Computed values

V(PO4)F [C2/c], at 300 K; r²SCAN+U; median speed of the phonons responsible for heat conduction along the hardest heat-flow direction 2.1 km/s; median relaxation time of heat-carrying phonons along the lowest-κ direction 6.9 ps
Ba₂ScAlSe₅ [No. 36], evaluated at temperature T = 300 K; r²SCAN+rVV10; median speed of the phonons responsible for heat conduction along the hardest heat-flow direction 1.5 km/s; median relaxation time of heat-carrying phonons along the lowest-κ direction 24 ps
trigonal Se [P3121], at 600 K; r²SCAN+rVV10; median speed of the phonons responsible for heat conduction along the easiest heat-flow direction 1.7 km/s; median phonon lifetime (heat-carrying modes, κ_max direction) 2.8 ps
YBi₂O₄I [No. 123], evaluated at temperature T = 300 K; r²SCAN; median speed of the phonons responsible for heat conduction along the easiest heat-flow direction 1.7 km/s; median phonon lifetime (heat-carrying modes, κ_max direction) 10 ps
tetradymite (Bi₁₄Te₁₃S₈) [No. 148], evaluated at temperature T = 300 K; r²SCAN+rVV10; median speed of the phonons responsible for heat conduction along the easiest heat-flow direction 1.4 km/s; median phonon lifetime (heat-carrying modes, κ_max direction) 34 ps
SeS [No. 1], evaluated at temperature T = 300 K; r²SCAN+rVV10; median speed of the phonons responsible for heat conduction along the hardest heat-flow direction 1.0 km/s; median relaxation time of heat-carrying phonons along the lowest-κ direction 4.1 ps
Nd₂O₂Te [No. 139], evaluated at temperature T = 300 K; r²SCAN; median speed of the phonons responsible for heat conduction along the easiest heat-flow direction 1.8 km/s; median phonon lifetime (heat-carrying modes, κ_max direction) 7.4 ps
NbOI3 [C2], at 300 K; r²SCAN+rVV10; median speed of the phonons responsible for heat conduction along the easiest heat-flow direction 3.0 km/s; median phonon lifetime (heat-carrying modes, κ_max direction) 4.3 ps
SnSeS [P63mc], at 600 K; r²SCAN+rVV10; median speed of the phonons responsible for heat conduction along the easiest heat-flow direction 2.2 km/s; median phonon lifetime (heat-carrying modes, κ_max direction) 5.5 ps